Computed values

DFT-r2SCAN predicts that PrNiGa (Pnma, No. 62) has a reflectance at 450 nm of 49 %, a reflectance at 550 nm of 54 %, a reflectance at 633 nm of 52 % and a reflectance at 650 nm of 52 %.
DFT-r2SCAN predicts that Y4ZnAl3 (P4/mmm, No. 123) has a reflectance at 450 nm of 57 %, a reflectance at 550 nm of 59 %, a reflectance at 633 nm of 62 % and a reflectance at 650 nm of 61 %.
DFT-r2SCAN predicts that Sc2RuP (Amm2) has a reflectance at 450 nm of 51 %, a reflectance at 550 nm of 57 %, a reflectance at 633 nm of 57 % and a reflectance at 650 nm of 57 %.
DFT-r2SCAN gives Ca3RhAg (Fmmm, No. 69) a reflectance at 450 nm of 50 %, a reflectance at 550 nm of 56 %, a reflectance at 633 nm of 59 % and a reflectance at 650 nm of 60 %.
DFT-r2SCAN gives AuIr5S8 (F-43m, No. 216) a reflectance at 450 nm of 39 %, a reflectance at 550 nm of 37 %, a reflectance at 633 nm of 39 % and a reflectance at 650 nm of 38 %.
DFT-r2SCAN predicts that SrCuAlGe2 (I-4m2, No. 119) has a reflectance at 450 nm of 56 %, a reflectance at 550 nm of 48 %, a reflectance at 633 nm of 46 % and a reflectance at 650 nm of 45 %.
DFT-r2SCAN predicts that HfNbZn6 (P4/mmm, No. 123) has a reflectance at 450 nm of 42 %, a reflectance at 550 nm of 39 %, a reflectance at 633 nm of 46 % and a reflectance at 650 nm of 48 %.
DFT-r2SCAN predicts that Zr6Rh2N (C2/m, No. 12) has a reflectance at 450 nm of 51 %, a reflectance at 550 nm of 56 %, a reflectance at 633 nm of 58 % and a reflectance at 650 nm of 58 %.
DFT-r2SCAN gives BaMg4AgZn2 (R-3m) a reflectance at 450 nm of 71 %, a reflectance at 550 nm of 73 %, a reflectance at 633 nm of 69 % and a reflectance at 650 nm of 67 %.
DFT-r2SCAN predicts that Ba5Ga5Sb (P-6m2) has a reflectance at 450 nm of 48 %, a reflectance at 550 nm of 47 %, a reflectance at 633 nm of 51 % and a reflectance at 650 nm of 52 %.
DFT-r2SCAN predicts that Ti4Ni2As3 (Amm2, No. 38) has a reflectance at 450 nm of 48 %, a reflectance at 550 nm of 49 %, a reflectance at 633 nm of 50 % and a reflectance at 650 nm of 51 %.
DFT-r2SCAN predicts that Sr2NiPt3Al4 (P-4m2, No. 115) has a reflectance at 450 nm of 60 %, a reflectance at 550 nm of 65 %, a reflectance at 633 nm of 65 % and a reflectance at 650 nm of 64 %.
DFT-r2SCAN predicts that Mg6CuSi (Amm2, No. 38) has a reflectance at 450 nm of 77 %, a reflectance at 550 nm of 70 %, a reflectance at 633 nm of 74 % and a reflectance at 650 nm of 75 %.
DFT-r2SCAN gives LaNiCN (P4/nmm, No. 129) a reflectance at 450 nm of 36 %, a reflectance at 550 nm of 31 %, a reflectance at 633 nm of 26 % and a reflectance at 650 nm of 25 %.
DFT-r2SCAN gives Zr3CuO (Cmcm) a reflectance at 450 nm of 50 %, a reflectance at 550 nm of 54 %, a reflectance at 633 nm of 57 % and a reflectance at 650 nm of 57 %.
DFT-r2SCAN gives La3In2Ga (P-3m1, No. 164) a reflectance at 450 nm of 58 %, a reflectance at 550 nm of 63 %, a reflectance at 633 nm of 58 % and a reflectance at 650 nm of 58 %.
DFT-r2SCAN predicts that Mg5Pd2 (P63/mmc, No. 194) has a reflectance at 450 nm of 70 %, a reflectance at 550 nm of 76 %, a reflectance at 633 nm of 76 % and a reflectance at 650 nm of 76 %.
DFT-r2SCAN predicts that In3GaSn (P21/m, No. 11) has a reflectance at 450 nm of 86 %, a reflectance at 550 nm of 86 %, a reflectance at 633 nm of 86 % and a reflectance at 650 nm of 86 %.
DFT-r2SCAN gives Sc2Pt3Al (R-3m, No. 166) a reflectance at 450 nm of 53 %, a reflectance at 550 nm of 48 %, a reflectance at 633 nm of 51 % and a reflectance at 650 nm of 53 %.
DFT-r2SCAN gives Pd8AsS2 (C2/m, No. 12) a reflectance at 450 nm of 45 %, a reflectance at 550 nm of 48 %, a reflectance at 633 nm of 49 % and a reflectance at 650 nm of 51 %.
DFT-r2SCAN predicts that Sc2MgZn2 (P4/mbm, No. 127) has a reflectance at 450 nm of 48 %, a reflectance at 550 nm of 67 %, a reflectance at 633 nm of 57 % and a reflectance at 650 nm of 55 %.
DFT-r2SCAN gives Ca2CuAu3Zn4 (P-4m2, No. 115) a reflectance at 450 nm of 70 %, a reflectance at 550 nm of 74 %, a reflectance at 633 nm of 79 % and a reflectance at 650 nm of 80 %.
DFT-r2SCAN gives CaPdAu (Imma, No. 74) a reflectance at 450 nm of 57 %, a reflectance at 550 nm of 61 %, a reflectance at 633 nm of 67 % and a reflectance at 650 nm of 67 %.
r2SCAN+rVV10 gives Ba4RhCuZn2 (P-6m2, No. 187) a reflectance at 450 nm of 50 %, a reflectance at 550 nm of 48 %, a reflectance at 633 nm of 55 % and a reflectance at 650 nm of 54 %.